Computed values

Sc$_{2}$NiIr$_{3}$Si$_{4}$ [No. 115]
functional: r²SCAN
reflectivity at 450 nm: 43 %
reflectivity at 550 nm: 46 %
reflectivity at 633 nm: 56 %
reflectivity at 650 nm: 57 %

SrLaGa [No. 62]
functional: r²SCAN
reflectivity at 450 nm: 56 %
reflectivity at 550 nm: 57 %
reflectivity at 633 nm: 55 %
reflectivity at 650 nm: 55 %

Rh<sub>2</sub>ErSi<sub>2</sub> [I4/mmm, no. 139]
functional: r²SCAN
reflectivity at 450 nm: 43 %
reflectivity at 550 nm: 55 %
reflectivity at 633 nm: 57 %
reflectivity at 650 nm: 59 %

ScRh$_{2}$Sb$_{2}$ [No. 59]
functional: r²SCAN
reflectivity at 450 nm: 43 %
reflectivity at 550 nm: 46 %
reflectivity at 633 nm: 52 %
reflectivity at 650 nm: 52 %

Y$_{8}$GaP$_{3}$Se$_{4}$ [No. 166]
functional: r²SCAN
reflectivity at 450 nm: 30 %
reflectivity at 550 nm: 22 %
reflectivity at 633 nm: 24 %
reflectivity at 650 nm: 25 %

La$_{3}$CuO [No. 62]
functional: r²SCAN
reflectivity at 450 nm: 51 %
reflectivity at 550 nm: 64 %
reflectivity at 633 nm: 66 %
reflectivity at 650 nm: 66 %

SrCu$_{2}$Sb$_{2}$ [No. 12]
functional: r²SCAN
reflectivity at 450 nm: 49 %
reflectivity at 550 nm: 52 %
reflectivity at 633 nm: 51 %
reflectivity at 650 nm: 51 %

Ca$_{2}$SbS [No. 166]
functional: r²SCAN+rVV10
reflectivity at 450 nm: 16 %
reflectivity at 550 nm: 31 %
reflectivity at 633 nm: 53 %
reflectivity at 650 nm: 54 %